Ga1 Mg1 Sn2 (space group Cmmm) / r2SCAN / formation energy from the elements 0.1 eV/atom
Cu1 Pa1 Rb1 Se3 (space group Cmcm) / r²SCAN+rVV10 / max. atomic-sphere spin moment ms 0.98 μ_B